Computed values

When rhombohedral In₂Po₂Te (space group R3m) is calculated with r2SCAN+rVV10, the total spin moment is 0.00 μB per formula unit.

When NaAgNi2V2O8 (space group P-1) is calculated with r2SCAN+U+rVV10, the total spin moment is 0.00 μB per formula unit.

When ScMnPb (space group P63/mmc) is calculated with PBEsol (remark: another spin order may be lower), the total spin moment is 2.64 μB per formula unit.

We ran HSE06 on rhombohedral TiMn₂NiO₆ (space group R3) and found that its total spin moment is 6.0 μB per formula unit.

We ran PBEsol+SOC on HoCoC (space group P42/mmc) (remark: other calculations of this phase find no net moment) and found that its total spin moment is 4.10 μB per formula unit.

When cubic Co₄WNb (space group F-43m) is calculated with HSE06, the total spin moment is 8.13 μB per formula unit.

We ran r2SCAN on 1:2 ordered perovskite barium magnesium niobate and found that its total spin moment is 0.00 μB per formula unit.

When sphalerite zinc telluride is calculated with PBE0, the total spin moment is 0.00 μB per formula unit.

We ran rev-vdW-DF2 on Co5As (space group Cmmm) (remark: another spin order may be lower) and found that its total spin moment is 5.74 μB per formula unit.

When trigonal NiPdCo₆ (space group P3m1) is calculated with HSE06 (remark: doubtful: the run may have ended in a false, metastable or unconverged electronic or spin state; another spin order may be lower), the total spin moment is 12.51 μB per formula unit.

We ran r2SCAN+U on triclinic Mn₃NiLa₄O₁₂ (space group P-1) and found that its total spin moment is 13.0 μB per formula unit.

We ran r2SCAN+rVV10 on Mn2Fe6O11 (space group C2/m) and found that its total spin moment is 0.00 μB per formula unit.

When orthorhombic Cr₂BaO₄ (space group Pmmn) is calculated with r2SCAN+U, the total spin moment is 0.00 μB per formula unit.

When orthorhombic magnesium molybdate (space group Cmcm) is calculated with r2SCAN, the total spin moment is 0.00 μB per formula unit.

We ran r2SCAN on monoclinic CoFe₃B₄ (space group Cm) (remark: doubtful: it relaxed to a cell whose proportions differ from the given one's by over 8%; another spin order may be lower) and found that its total spin moment is 6.30 μB per formula unit.

When LuNiGa2S5 (space group P3m1) is calculated with rev-vdW-DF2, the total spin moment is 0.00 μB per formula unit.